Calculated properties

Crystal	Symmetry	System	Method	Remark	Result
MoGe$_2$	No. 180	-	r²SCAN	-	shear elastic modulus 117 GPa; elastic modulus 288 GPa
Y$_6$P$_5$	No. 12	-	r²SCAN	-	distance between the nearest yttrium and phosphorus atoms 2.76 Å
ScMgB	No. 166	-	r²SCAN	-	worst-axis ρ$_{0λ}$ 26.6 ×10⁻¹⁶ Ω m²; transport spin polarization -19 %
ZnBeTe2	I-42d	-	r2SCAN+rVV10 and r2SCAN	-	Fröhlich coupling constant α for electrons 0.382; polaronic binding energy of a conduction electron 13 meV; e⁻ polaron eff. mass 0.37 m₀; hole Fröhlich coupling constant 0.429; E$_{bind}$ of the hole polaron 14 meV; h⁺ polaron eff. mass 0.54 m₀
KFe$_3$(SeO$_4$)$_2$(OH)$_6$	No. 166	-	r2SCAN+U	-	first moment of the normalized potassium partial phonon density of states 128 cm⁻¹; first moment of the normalized iron partial phonon density of states 247 cm⁻¹; first moment of the normalized hydrogen partial phonon density of states 1660 cm⁻¹; first moment of the normalized selenium partial phonon density of states 336 cm⁻¹; first moment of the normalized oxygen partial phonon density of states 438 cm⁻¹
Cu$_2$SiS$_3$	No. 36	-	r²SCAN	-	distance between the nearest silicon and sulfur atoms 2.10 Å; distance between the nearest copper and sulfur atoms 2.27 Å
ZnSc6N4	I4/mmm	(112) surface	r²SCAN	-	surface energy per unit area 1.38 J m⁻²
SrCd$_5$Se$_6$	No. 12	-	MS-B86bl	doubtful	hole effective mass m$_h$* harmonically averaged over directions 0.477 m₀
NaCl-type RbH	-	$\mathrm{Cu_{i}}$ defect, in the growth that favours it most	r2SCAN+rVV10 with HSE06 band edges	-	formation energy with the Fermi level at midgap 0.83 eV
Ta$_3$Ni$_4$	No. 139	+1.6% biaxial strain in the (110) plane	SevenNet-l3i5 (machine-learned potential)	-	volume 14.2 Å3/atom
Fr$_5$BrClI$_3$	No. 2	P1 order with 42% unlike pairs	r²SCAN	-	average electron effective mass 0.34 m₀
Ca2LaZn2Ge2	R-3m	-	r2SCAN+rVV10	metallic, and in good metals electrons carry most of the heat	B/G 1.57; longitudinal acoustic velocity 4.34 km s⁻¹; v$_t$ 2.54 km s⁻¹; average speed of sound 2.82 km s⁻¹; Debye temperature θ$_D$ 283 K; minimum phonon thermal conductivity 0.60 W/mK
Au$_2$S	No. 63	-	r²SCAN	-	mean Bader atomic volume of gold 26.0 Å3; mean Bader atomic volume of sulfur 19.6 Å3
perovskite LiNiH$_3$	-	-	WC	-	density of states N(E) averaged over approximately E$_F$ ± 0.2 eV 0.140 states/eV per atom
TbAl2Ge2	P-3m1	-	r²SCAN	-	formation energy from the elements -0.50 eV/atom
Ba$_2$OI$_2$	No. 72	-	HSE	-	optical dielectric constant 3.63; real part of the refractive index 1.90; Δn 0.022; sub-bandgap reflectance 0.097; electronic polarizability α$_e$ 19.8 Å³ per formula unit
a-Si$_{0.62}$B$_{0.38}$O$_{1.81}$	-	-	r2SCAN with HSE06's shift	a learned potential made the glass	theoretical band gap energy by the Tauc method 8.314 eV; index of refraction (n) for 633 nm light 1.464
Mg$_3$Rh$_3$Zn$_2$B	No. 189	-	r²SCAN	-	plasma frequency 3.91 eV; √⟨v_F²⟩ 5.84 ×10⁵ m/s; ρ$_{0λ}$ product 20.4 ×10⁻¹⁶ Ω m²; lowest Drude plasma frequency 3.83 eV; maximum plasma frequency 4.05 eV; ρ × λ (best axis) 18.3 ×10⁻¹⁶ Ω m²
MgAg2Zn2Ga2	C2/m	-	r²SCAN	-	volume 16.7 Å3/atom
ordered BaBr$_{1.5}$Cl$_{0.5}$	No. 115	-	r2SCAN+rVV10	-	V$_{zz}$(Ba) -0.75 ×10²¹ V/m²; η$_Q$(Ba) 0.98; magnitude of C$_Q$(Ba) 4.29 MHz; highest-frequency Ba NQR line 2.46 MHz; V$_{zz}$(Cl) -0.31 ×10²¹ V/m²; η$_Q$(Cl) 0.00
Bi$_2$ZnZrO$_6$	No. 146	$\mathrm{Zr_{Zn}}$ defect	r2SCAN with HSE06 band edges	further charges may be stable	zero-phonon line energy E$_{ZPL}$ for capture of a hole by the defect with charge 0 3.04 eV; d$_{FC}$ (hole capture, initial charge state 0) 0.72 eV; average phonon energy for hole capture in charge state 0 46 meV; lower bound on the Huang–Rhys factor S for hole capture in charge state 0 15.7; classical barrier for nonradiative hole capture in charge state 0 1.87 eV; PL peak position for radiative hole capture by the 0 charge state 2.32 eV
NbCrPt6	P4/mmm	-	r²SCAN	-	magnetisation μ$_{0M}$ 0.35 T; Fermi-level spin polarization 44 %
PuPtIn	No. 189	-	r²SCAN	-	η$_Q$(In) 0.47
PaOBr$_3$(001)/LaOF(100) interface	-	-	r2SCAN+rVV10	-	interface separation energy 0.171 J m⁻²; minimum interfacial distance 2.75 Å; interface dipole 0.594 eV
BaFe(AsO$_4$)$_2$	No. 5	-	r2SCAN+U	-	E$_{hull}$ 141 meV/atom; ρ 4.63 g/cc
Al3B2P3Sb2	R3m	-	rMS-RPBEl	doubtful: it includes the strain energy of another functional's geometry	formation energy from the elements -0.05 eV/atom
Be$_2$Ge$_2$P$_3$As	No. 5	-	r²SCAN	-	average electron effective mass 0.35 m₀
MgFeInO$_4$	No. 74	-	r2SCAN+U	-	average QTAIM charge of Mg 1.75 e; average QTAIM charge of Fe 1.86 e; average QTAIM charge of In 1.93 e; average QTAIM charge of O -1.39 e
La4AuIn12	Im-3m	-	r²SCAN	-	colour parameter L* 86; CIELAB a* 0.00; b* coordinate in CIELAB colour space 5; C* value in CIELAB color space 5
PtIn8O8	Fm-3m	-	r²SCAN	-	V$_{zz}$(Pt) 0.00 ×10²¹ V/m²; V$_{zz}$(O) 3.93 ×10²¹ V/m²; η$_Q$(O) 0.00; magnitude of C$_Q$(O) 2.44 MHz; highest-frequency O NQR line 0.731 MHz
YNb$_2$Fe$_9$	No. 166	-	PBEsol+DMFT at 600 K with a fixed double counting, paramagnetic	-	DMFT bandgap E$_g$ in the PM phase 0.0 eV; DMFT mass enhancement 2.79; DMFT Sommerfeld coefficient per mole of formula units 211.7 mJ/(mol K²); highest DMFT-calculated instantaneous local moment along the quantization axis 2.26 Bohr magnetons; largest long-lived local moment along one axis in paramagnetic DMFT 1.55 Bohr magnetons
crystalline TaWC2 on amorphous HfO2 with 4.5 O/nm² between them	-	-	r²SCAN	a learned potential made the glass; this method failed its lab check	EWF 4.127 eV